First-principles data

Crystal  Space group  Theory  Result  observed
CrP  No. 187  r2SCAN meta-GGA  distance to the convex hull 180 meV/atom; atomisation energy per atom 3.83 eV/atom; density of states at the Fermi level 0.47 per eV per atom; γ_band 2.20 mJ/(mol K²); ρ 5.70 g/cm³  CrP (MnP type, Pnma): density = 5.46 g/cm³ (powder, direct density measurement)
Mg4Co7P6  Im-3m  r2SCAN meta-GGA  distance to the convex hull 69 meV/atom; atomisation energy per atom 4.09 eV/atom; density of states at the Fermi level 0.32 per eV per atom; γ_band 13.1 mJ/(mol K²); ρ 5.64 g/cm³  -
CaRh₃Sn₆  No. 63  r2SCAN meta-GGA  distance to the convex hull 53 meV/atom; atomisation energy per atom 4.28 eV/atom; density of states at the Fermi level 0.33 per eV per atom; γ_band 7.7 mJ/(mol K²); ρ 7.83 g/cm³; ΔE_f with SOC -0.478 eV/atom  -
V4SiC2  Cmcm  r2SCAN meta-GGA  distance to the convex hull 54 meV/atom; atomisation energy per atom 6.12 eV/atom; density of states at the Fermi level 0.53 per eV per atom; γ_band 8.75 mJ/(mol K²); ρ 5.59 g/cm³  -
Ni5Pt6Sn  Immm  r2SCAN meta-GGA  distance to the convex hull 27 meV/atom; atomisation energy per atom 5.23 eV/atom; density of states at the Fermi level 0.92 per eV per atom; γ_band 26.0 mJ/(mol K²); ρ 15.85 g/cm³; ΔE_f with SOC -0.167 eV/atom  -
Ag₂NiRhO₄  No. 10  r2SCAN meta-GGA  distance to the convex hull 0.0 meV/atom; atomisation energy per atom 4.17 eV/atom; density of states at the Fermi level 0.36 per eV per atom; γ_band 6.72 mJ/(mol K²); ρ 7.57 g/cm³  -
La₄NiB₁₄  No. 128  r2SCAN meta-GGA  distance to the convex hull 85 meV/atom; atomisation energy per atom 6.15 eV/atom; density of states at the Fermi level 0.16 per eV per atom; γ_band 7.2 mJ/(mol K²); ρ 5.73 g/cm³  -
CaPt3Al5  Cmcm  r2SCAN meta-GGA  distance to the convex hull 85 meV/atom; atomisation energy per atom 5.07 eV/atom; density of states at the Fermi level 0.35 per eV per atom; γ_band 7.47 mJ/(mol K²); ρ 7.67 g/cm³; ΔE_f with SOC -0.939 eV/atom  -
Sr₂NiAgN  No. 123  r2SCAN meta-GGA  distance to the convex hull 47 meV/atom; atomisation energy per atom 3.64 eV/atom; density of states at the Fermi level 0.47 per eV per atom; γ_band 5.55 mJ/(mol K²); ρ 5.60 g/cm³  -
MgCuAgAu  No. 129  r2SCAN meta-GGA  distance to the convex hull 66 meV/atom; atomisation energy per atom 3.21 eV/atom; density of states at the Fermi level 0.27 per eV per atom; γ_band 2.56 mJ/(mol K²); ρ 10.26 g/cm³; ΔE_f with SOC -0.247 eV/atom  -
Tl4PoO  P21/m  r2SCAN+rVV10  distance to the convex hull 42 meV/atom; atomisation energy per atom 2.87 eV/atom; density of states at the Fermi level 0.019 per eV per atom; γ_band 0.24 mJ/(mol K²); ρ 9.38 g/cm³; ΔE_f with SOC -0.341 eV/atom  -
Mg3Zn5  Cmmm  r2SCAN meta-GGA  distance to the convex hull 132 meV/atom; atomisation energy per atom 1.58 eV/atom; density of states at the Fermi level 0.29 per eV per atom; γ_band 5.44 mJ/(mol K²); ρ 5.01 g/cm³  -
ScFe₂GeC  No. 63  r2SCAN meta-GGA  distance to the convex hull 59 meV/atom; atomisation energy per atom 5.28 eV/atom; density of states at the Fermi level 0.32 per eV per atom; γ_band 3.80 mJ/(mol K²); ρ 6.14 g/cm³  -
Tl₂AgMnBr₆  No. 148  r2SCAN+U+rVV10  distance to the convex hull 34 meV/atom; density of states at the Fermi level 0.14 per eV per atom; γ_band 3.4 mJ/(mol K²); ρ 6.04 g/cm³; ΔE_f with SOC -0.812 eV/atom  -
Cu₂AgZn₂  No. 127  r2SCAN meta-GGA  distance to the convex hull 58 meV/atom; atomisation energy per atom 2.75 eV/atom; density of states at the Fermi level 0.24 per eV per atom; γ_band 2.85 mJ/(mol K²); ρ 8.87 g/cm³  -
La₂Pd₃P  No. 69  r2SCAN meta-GGA  distance to the convex hull 83 meV/atom; atomisation energy per atom 5.00 eV/atom; density of states at the Fermi level 0.33 per eV per atom; γ_band 4.62 mJ/(mol K²); ρ 7.91 g/cm³  -
Sc₃MnRh₄  No. 166  r2SCAN meta-GGA  distance to the convex hull 3 meV/atom; atomisation energy per atom 5.58 eV/atom; density of states at the Fermi level 0.24 per eV per atom; γ_band 4.48 mJ/(mol K²); ρ 7.86 g/cm³  -
Ce₂PtGa  No. 38  r2SCAN meta-GGA  distance to the convex hull 45 meV/atom; atomisation energy per atom 4.98 eV/atom; density of states at the Fermi level 1.14 per eV per atom; γ_band 10.76 mJ/(mol K²); ρ 9.09 g/cm³; ΔE_f with SOC -0.858 eV/atom  -
ScPd₂Al  No. 194  r2SCAN meta-GGA  distance to the convex hull 41 meV/atom; atomisation energy per atom 4.88 eV/atom; density of states at the Fermi level 0.68 per eV per atom; γ_band 6.36 mJ/(mol K²); ρ 6.96 g/cm³  -
La4Ni3Rh  Pmm2  r2SCAN meta-GGA  distance to the convex hull 6 meV/atom; atomisation energy per atom 4.79 eV/atom; density of states at the Fermi level 0.70 per eV per atom; γ_band 13.28 mJ/(mol K²); ρ 7.54 g/cm³  -
VW2Ru9  P4/mmm  r2SCAN meta-GGA  distance to the convex hull 66 meV/atom; atomisation energy per atom 6.48 eV/atom; density of states at the Fermi level 0.90 per eV per atom; γ_band 25.4 mJ/(mol K²); ρ 13.25 g/cm³; ΔE_f with SOC -0.035 eV/atom  -
SrNi₂Pt  No. 166  r2SCAN meta-GGA  distance to the convex hull 114 meV/atom; atomisation energy per atom 4.53 eV/atom; density of states at the Fermi level 0.64 per eV per atom; γ_band 6.00 mJ/(mol K²); ρ 8.55 g/cm³; ΔE_f with SOC -0.334 eV/atom  -
TaCu2Zn3  P4/mmm  r2SCAN meta-GGA  distance to the convex hull 39 meV/atom; atomisation energy per atom 3.44 eV/atom; density of states at the Fermi level 0.33 per eV per atom; γ_band 4.62 mJ/(mol K²); ρ 10.32 g/cm³; ΔE_f with SOC -0.084 eV/atom  -
Hf₆NbSn₂  No. 189  r2SCAN meta-GGA  distance to the convex hull 57 meV/atom; atomisation energy per atom 5.88 eV/atom; density of states at the Fermi level 0.50 per eV per atom; γ_band 10.71 mJ/(mol K²); ρ 11.74 g/cm³; ΔE_f with SOC -0.201 eV/atom  -
filled skutterudite LaRu₄As₁₂  No. 204  r2SCAN meta-GGA  distance to the convex hull 0.0 meV/atom; atomisation energy per atom 4.30 eV/atom; density of states at the Fermi level 0.40 per eV per atom; γ_band 16.0 mJ/(mol K²); ρ 7.68 g/cm³  -
Sr2Ca2Co3FeO12  Pm  r2SCAN+U  distance to the convex hull 86 meV/atom; density of states at the Fermi level 0.09 per eV per atom; γ_band 4.4 mJ/(mol K²); ρ 5.09 g/cm³  -
Pd₂Al₁₃  No. 2  r2SCAN meta-GGA  distance to the convex hull 56 meV/atom; atomisation energy per atom 3.87 eV/atom; density of states at the Fermi level 0.33 per eV per atom; γ_band 11.9 mJ/(mol K²); ρ 4.02 g/cm³  -
Nb2Co21B6  Fm-3m  r2SCAN meta-GGA  distance to the convex hull 22 meV/atom; atomisation energy per atom 5.34 eV/atom; density of states at the Fermi level 0.71 per eV per atom; γ_band 48.7 mJ/(mol K²); ρ 8.65 g/cm³  -
BaRhZn₂  No. 63  r2SCAN meta-GGA  distance to the convex hull 12 meV/atom; atomisation energy per atom 2.99 eV/atom; density of states at the Fermi level 0.63 per eV per atom; γ_band 5.96 mJ/(mol K²); ρ 6.75 g/cm³  -
La4Ir8P7  P21/m  r2SCAN meta-GGA  distance to the convex hull 0.0 meV/atom; atomisation energy per atom 6.23 eV/atom; density of states at the Fermi level 0.35 per eV per atom; γ_band 15.6 mJ/(mol K²); ρ 11.34 g/cm³; ΔE_f with SOC -1.140 eV/atom  -
SrAuGa₂Sn  No. 44  r2SCAN meta-GGA  distance to the convex hull 14 meV/atom; atomisation energy per atom 3.38 eV/atom; density of states at the Fermi level 0.30 per eV per atom; γ_band 3.50 mJ/(mol K²); ρ 7.78 g/cm³; ΔE_f with SOC -0.555 eV/atom  -
NbCuGa  No. 11  r2SCAN meta-GGA  distance to the convex hull 101 meV/atom; atomisation energy per atom 4.61 eV/atom; density of states at the Fermi level 0.40 per eV per atom; γ_band 2.82 mJ/(mol K²); ρ 8.41 g/cm³  -